* Zr2Ni in I4/mcm: MACE-MPA-0 (machine-learned potential) volume of the conventional unit cell 224.4 Å³, number of atoms in the cell 12
* GaAlPSb in P3m1: DFT-PBE volume of the conventional unit cell 100.3 Å³, number of formula units Z 1